DFT results

When the InP/In₀.₄₃₇₅Ga₀.₅₆₂₅As heterojunction (substrate: InP(110)) is calculated with HSE06 + SOC, the conduction band offset of In₀.₄₃₇₅Ga₀.₅₆₂₅As with respect to InP is -0.323 eV, the valence band offset of InP with respect to In₀.₄₃₇₅Ga₀.₅₆₂₅As is -0.460 eV, the theoretical Eg(InP) is 1.384 eV and the theoretical Eg(In₀.₄₃₇₅Ga₀.₅₆₂₅As) is 0.601 eV.
We ran DFT (r2SCAN) on Cu₂Ra₂O₃ (space group C2/m) and found that its mean Bader basin volume V_Bader of Ra is 31.7 Å3, its mean Bader basin volume V_Bader of Cu is 22.5 Å3 and its mean Bader basin volume V_Bader of O is 16.8 Å3.
When electrons in SrPd3O4 (space group Pm-3n) is calculated with r2SCAN + SOC (remark: The undoped crystal's own electrons and holes change the coefficient by 10 μV/K or more up to 10²⁰ per cm³ at 300 K, up to 10²¹ at 600 K and up to 10²¹ at 900 K, and the second set's often at heavier doping and lower temperature too. Those values, of which some even have their sign reversed, hang on the overlap, and on giving electrons and holes the same relaxation time. r2SCAN can close a real gap), the maximum S²σ/τ at 300 K is 11 ×10¹⁰ W/(m K² s), the maximum S²σ/τ at 600 K is 11 ×10¹⁰ W/(m K² s) and the maximum S²σ/τ at 900 K is 6.3 ×10¹⁰ W/(m K² s).
We ran DFT (r2SCAN) on Pt₄YCa (space group F-43m) (remark: metallic, and in good metals electrons carry most of the heat) and found that its B/G is 2.42, its longitudinal wave velocity is 4.34 km s⁻¹, its transverse sound velocity is 2.24 km s⁻¹, its mean sound velocity vm is 2.51 km s⁻¹, its TD is 282 K and its minimal lattice thermal conductivity (k_min) is 0.70 W m-1 K-1.
When calcium on the titanium site (CaTi) in orthorhombic calcium titanium trioxide is calculated with r2SCAN with HSE06 band edges (remark: further charges may be stable; By its imaginary polar vibration the perfect crystal would distort at 0 K, and these numbers are for the undistorted form), the (2-/-) charge transition level above the VBM is 0.90 eV and the (2-/-) charge transition level below the CBM is 3.03 eV.
When lithium bisulfide (LiHS) (space group Ama2) (at the lattice parameters of LiHSe) is calculated with PET-OMAD-S (machine-learned potential) (remark: doubtful: it relaxed to a cell whose proportions differ from the given one's by over 8%), the lowest zone-center optical phonon frequency (negative if imaginary) is 116.2 cm^-1.
When Ti₂Sc₂O₅Se₂ (space group I4/mmm) is calculated with DFT (r2SCAN), the mh (∥ ab) is 0.49 m₀.
We ran DFT (r2SCAN) on SnInPt (space group F-43m) and found that its Re(ε) at 633 nm is -1.1 and its imaginary dielectric function ε2(633 nm) is 12.
We ran r2SCAN+rVV10 on Pu₂OBr₈ (space group Immm) and found that its net spin moment is 0.0 μB per atom.
When AlPt₃Mg₂ (space group P-3m1) is calculated with DFT (r2SCAN), the wavelength of the reflectance dip is 520 nm and the reflectance at the local minimum of the reflection spectrum is 53 %.
When InKRbF₅ (space group Pmmm) is calculated with PET-MAD-S 1.6 (machine-learned potential), the lowest zone-center optical phonon frequency (negative if imaginary) is -49.80 cm^-1.
When Ru₆Zr₅Sc (space group Cmmm) is calculated with DFT (r2SCAN), the density of states at the Fermi level is 0.23 per eV per atom.
When Au₅TiSc₄ (space group P4/mmm) is calculated with r2SCAN + SOC, the m_orb(Ti) for M ∥ a is 0.010 μB.
We ran PET-OMAD-S (machine-learned potential) on PtAg3 (space group Pm-3m) (+2% biaxial strain in the (111) plane, other dimensions held) and found that its lowest zone-center optical phonon frequency (negative if imaginary) is 103.7 cm^-1.
We ran DFT (r2SCAN) on PtLaAs (space group P-6m2) and found that its lattice parameter a is 4.364 Å and its unit-cell edge length c is 4.102 Å.
We ran hybrid DFT (HSE06) on beta-dialuminium titanium pentaoxide (space group Cmcm) (ε_[001] = +1%, uniaxial) and found that its theoretical energy band gap is 4.8 eV.
When a (110)-oriented RhAgRb₂Cl₆ surface (space group Fm-3m) (14.0-Å-thick slab) is calculated with MS-B86bl (remark: doubtful: it includes the strain energy of another functional's geometry), the surface energy σ is 0.2 J/m².
When AgCuS (space group Cmcm) is calculated with WC (remark: doubtful: it includes the strain energy of another functional's geometry), the ΔHf is -0.1 eV/atom.
When a (110)-oriented ZnPt₅Co₄ surface (space group P4/mmm) (5.7-Å-thick slab) is calculated with hybrid DFT (HSE06) (remark: doubtful: the cells may be in different spin or electronic states, so their differences needn't come from the stated change), the electronic DOS in a window of about ±0.2 eV centered on the Fermi energy is 0.310 states/eV per atom, the DOS spin polarization near EF is -28.09 % and the maximum atom-resolved spin moment is 2.610 μB.
When Mg₂PbCl₆ (space group P-31m) is calculated with DFT-PBEsol, the volume per atom is 25 Å^3/atom.
We ran hybrid DFT (HSE06) on Al on B's site in h-BN (space group P63/mmc) (remark: some electrons of Al_B(-2) may be the host's own) and found that its spin magnetic moment in the -2 charge state is 0 μB.
We ran r2SCAN and HSE06 on CCOC (Ca₂CuO₂Cl₂) (space group I4/mmm) and found that its static dielectric constant κ is 12.
When GaZnPS (space group R3m) (at T = 300 K) is calculated with DFT (r2SCAN), the a-axis lattice thermal conductivity is 30 W m-1 K-1, the lattice thermal conductivity along the b axis is 30 W m-1 K-1 and the lattice thermal conductivity along the c axis is 33 W m-1 K-1.
We ran DFT (r2SCAN) on Ru₂ZnO₆ (space group P321) (at T = 600 K) and found that its κ_lat is 5.2 W m-1 K-1, its lattice thermal conductivity without isotope scattering is 5.3 W m-1 K-1, its lattice thermal conductivity including grain-boundary scattering (100 nm grains) is 3.8 W m-1 K-1, its phonon thermal diffusivity Dph is 1.4 mm²/s, its heat capacity at constant volume (Cv) is 3.76 MJ/(m³ K) and its heat-capacity-weighted anharmonic linewidth-to-frequency ratio in percent is 3.6.
When Mo₃HfC₂N₂ (space group P-3m1) is calculated with RPA@r2SCAN (remark: doubtful: it includes the strain energy of another functional's geometry), the ΔHf is -0.4 eV/atom.
We ran DFT (r2SCAN) on InTiPt₂ (space group Pmmn) and found that its CIELAB lightness L* is 75, its a* (CIELAB colour) is 2, its CIE 1976 b* coordinate is 0.00 and its C*ab is 2.
We ran DFT (r2SCAN) on amorphous Zr79Si21 (remark: a learned potential made the glass) and found that its material density is 6.112 g cm⁻³, its average number of nearest neighbors per atom is 12.093, its average bond length is 3.118 Å and its ΔEf is -0.327 eV/atom.
When holes in Rh8Zn5B4 (space group Cmmm) is calculated with r2SCAN + SOC (remark: The undoped crystal's own electrons and holes change the coefficient by 10 μV/K or more up to 10²¹ per cm³ at 300 K, up to 10²¹ at 600 K and up to 10²¹ at 900 K, and the second set's often at heavier doping and lower temperature too. Those values hang on the overlap, and on giving electrons and holes the same relaxation time. r2SCAN can close a real gap), the maximum S²σ/τ at 300 K is 0.36 ×10¹⁰ W/(m K² s), the maximum S²σ/τ at 600 K is 1.5 ×10¹⁰ W/(m K² s) and the maximum S²σ/τ at 900 K is 2.4 ×10¹⁰ W/(m K² s).
We ran GW (G₀W₀@r2SCAN) on ZnCdSi₂As₄ (space group I-4) and found that its theoretical energy band gap is 1.8 eV.
When ZnIr₂Mg₂ (space group Immm) is calculated with DFT (r2SCAN), the volume per atom is 17 Å^3/atom.
When silicon on the hafnium site paired with a hafnium vacancy (SiHf–VHf) in hafnon (hafnium(IV) silicate) is calculated with hybrid DFT (HSE06) (remark: Si_Hf–v_Hf(-4) may not be converged), the metastable (4-/3-) charge transition level above the VBM is 1.86 eV and the metastable (4-/3-) charge transition level below the CBM is 5.38 eV.
We ran r2SCAN+rVV10 on La9Sb16Br3 (space group P63/m) and found that its E_hull is 0.0 meV atom⁻¹, its atomisation energy per atom is 4.37 eV/atom, its D_calc is 6.68 g cm⁻³ and its SOC-corrected formation energy is -1.252 eV/atom.